DFT results

Compound, Symmetry, Theory, Result
K4MnPtF12, R-3m, PET-OMat-S (machine-learned potential), "conventional cell volume (hexagonal axes, 54 atoms) 900.3 Å³"
orthorhombic VYO3, -, HSE06, cell volume V (20 atoms) 223.8 Å³
Mg2ZnTe2S, Cmc21, HSE06, unit-cell volume 677.0 Å³; number of atoms in the cell 24
GaZn4Pt3Sr2, "P-4m2, no. 115", r²SCAN, volume of the unit cell 196.1 Å³; number of atoms in the cell 10
Sn2HfSiO8, "Cmm2, no. 35", PET-OMAD-S (machine-learned potential), unit cell volume (24 atoms) 265.5 Å³
Zn2PtPd9, "P4/mmm, no. 123", r²SCAN, cell volume V (Z = 1) 175.9 Å³; volume per atom 14.66 Å³
GeBi2Te4, "R-3m, no. 166", GGA-PBE, volume of the unit cell (hexagonal axes) 673.4 Å³; number of atoms in the cell 21
ZrMoNiSi3, Amm2, HSE06, unit cell volume (Z = 2) 177.7 Å³; volume per atom 14.81 Å³
In2Sr2Si2PN5, "P1, no. 1", r²SCAN, unit cell volume 191.0 Å³; number of formula units Z 1
LaAu2Si2, Fmmm, PET-OMat-S (machine-learned potential), cell volume (20 atoms) 395.6 Å³
calcium monouranate, "Pca21, no. 29", r²SCAN, volume of the conventional unit cell 344.4 Å³; number of atoms in the cell 24
Al3PAsSb, "C2221, no. 20", optB88-vdW, unit cell volume 590.0 Å³; number of formula units Z 4; volume per atom 24.58 Å³